Calculated properties

According to r2SCAN with HSE06 band edges, N at the O position (N_{O}) in ordered Mg₀.₇₅Zn₀.₂₅O (P4/mmm) (Wyck. 1d, x/a = 0.5, y/b = 0.5, z/c = 0.5) has an unpaired-electron count n_unp at a net charge of +1 of 2, an unpaired-electron count n_unp at a net charge of 0 of 1 and an unpaired-electron count n_unp at a net charge of -1 of 0.00. At the r2SCAN+rVV10 level, HgFr₂I₂Cl₂ (P2₁/m) shows an occupation n_5d per Hg atom of 10, an occupied Hg 5d band centre relative to the VBM of -5.50 eV, an occupation n_5p per I atom of 5.5, an occupied I 5p band centre relative to the VBM of -0.72 eV, an occupation n_3p per Cl atom of 5.7 and an occupied Cl 3p band centre relative to the VBM of -1.17 eV. According to optB86b-vdW, inverse spinel NFO (Imma) has a shear modulus (isotropic average) of 60.0 GPa, an E_iso of 162 GPa and a ν_iso of 0.352. As measured, NiFe2O4 (Fd-3m) has a shear modulus of 73.4 GPa (polycrystal, 298 K), a Young's modulus of 180 GPa and a Poisson's ratio of 0.327 (polycrystal, 298 K). According to r2SCAN meta-GGA, β-tellurium(VI) oxide (300 K) has a median mean free path (MFP) of heat-conducting phonons of 100 nm, a κ-weighted median phonon speed of 4.9 km s⁻¹ and a median lifetime of heat-carrying phonons of 21 ps. According to r2SCAN+rVV10, PtGeS₄ (C2/m) (300 K) has a median speed of heat-carrying phonons along the lowest-κ direction of 1.5 km s⁻¹ and a median phonon lifetime (heat-carrying modes, minimum-κ direction) of 100 ps. At the r2SCAN meta-GGA level, Ba2Pt4AgAs3 (P-4m2) shows a R(450 nm) of 40 %, a R(550 nm) of 49 %, a R(633 nm) of 47 % and a R(650 nm) of 47 %. At the r2SCAN meta-GGA level, the (110) facet of M-niobia (terminated by 4 O, with 3 O beneath, from the bulk band edges) shows a surface ionization energy of 6.45 eV. As measured, Nb2O5 (phase not stated) has a surface ionisation energy of 7.79 eV. At the r2SCAN+SOC level, CuC₃NH₄I (P1̄) shows a spin splitting of the valence band of 0.00 meV, a valence-band spin-splitting constant of 0.00 eV Å, a conduction-electron spin splitting of 0.00 meV and a linear spin-splitting coefficient of the conduction band of 0.00 eV Å. At the r2SCAN+rVV10 level, Sc3PoI7 (P3m1) shows an E above hull of 8 meV/atom, a cohesion energy of 3.68 eV per atom, a ρ_calc of 5.08 g/cm³ and a heat of formation with spin-orbit effects included of -1.348 eV per atom. At the r2SCAN with HSE06 band edges level, F at the O position (F_{O}) in scheelite-type strontium molybdate(VI) (I4₁/a) (under the most favorable growth conditions for the defect) shows a midgap formation energy of 0.32 eV. At the r2SCAN meta-GGA level, AlMg₁₄Si (P6̄m2) shows an average Bader charge of Al of -3.55 e and an average Bader charge of Si of -2.90 e. According to r2SCAN+rVV10 shifted to the HSE06 gap, Mg2HgTe3 (Cc) has a theoretical E_onset − E_g of 0.03 eV, a direct optical absorption onset E_onset at 10 μm⁻¹ of 2.66 eV, a direct contribution to the absorption coefficient at 589 nm of 0.91 per μm and an ideal solar cell efficiency η (thickness L = 0.5 μm, direct absorption) of 19.9 %. At the r2SCAN meta-GGA level, ZnFeSb₂ (P3̄m1) shows a compression modulus of 66 GPa. At the r2SCAN meta-GGA level, ZnIr₂Si (P4/mmm) shows a plasma frequency of 6.15 eV, an rms electron group velocity at E_F of 7.58 ×10⁵ m/s, a ρ_0λ product of 11.6 ×10⁻¹⁶ Ω m², a ħω_p,min of 5.94 eV, a largest principal value of ω_p of 6.55 eV and a figure of merit ρλ along the optimal transport axis of 8.29 ×10⁻¹⁶ Ω m². At the r2SCAN+rVV10 level, C₁₈H₆S₃ (P2₁) shows a hole effective mass along the b axis of 2.1 m₀, an effective hole mass along a direction tilted 12° from the normal to the a–b plane of 3.4 m₀ and a hole effective mass at 12° from the a axis of 9.6 m₀. At the r2SCAN meta-GGA level, CoNi2As4 (C2/m) shows an occupation n_3d per Co atom of 8.0, an occupied Co 3d band center relative to the Fermi level of -2.14 eV, an occupation n_3d per Ni atom of 8.8, an occupied Ni 3d band center relative to the Fermi level of -2.54 eV, an occupation n_4s per As atom of 1.7 and an occupied As 4s band center relative to the Fermi level of -11.43 eV. According to r2SCAN+U+rVV10, B1 manganese monoxide has a ρ_calc of 5.43 g/cm³. Measurements on it find a density of 5.4 g/cm³ (298 K). At the GGA-PBEsol level, PdCo₂FeN (P4/mmm) shows a density of electronic states g(E) within roughly 0.2 eV on either side of the Fermi level of 0.929 states/eV per atom, a spin polarization near the Fermi level of -60.58 % and a largest local magnetic moment (spin contribution) of 2.624 μB. At the r2SCAN meta-GGA level, Ga₃AuNi₄ (P4/mmm) shows an average Bader charge of Ni of -0.15 e, an average Bader charge of Au of -0.65 e and an average Bader charge of Ga of 0.42 e. According to r2SCAN with HSE06 band edges, the H interstitial (Hᵢ) in grossite CA2 (under the most favorable growth conditions for the defect) has a midgap formation energy of 1.31 eV. At the r2SCAN meta-GGA level, LaAu2 (I41/amd) shows a real part of the dielectric function at 633 nm of -2.7 and an imaginary part of the dielectric function at 633 nm of 14. At the r2SCAN+rVV10 level, the Fm3̄m CaO(100)/F4̄3m ZnTe(110) interface shows an ideal work of separation (W_sep) of 0.365 J/m², a minimum atom–atom distance between film and substrate of 1.98 Å and an interface dipole Δ of -1.89 eV. According to r2SCAN+rVV10, the (010) surface of Ge4Se9 (Pca21) has a surface formation energy of 0.41 J/m². According to r2SCAN meta-GGA, Pt7Al2Sn (I4/mmm) has an absorption cross section per particle volume (C_abs/V) for a small sphere immersed in water, 400 to 700 nm of 14 μm²/μm³ and an absorption cross section per particle volume (C_abs/V) for a small sphere immersed in water, 700 to 1350 nm of 3.4 μm²/μm³.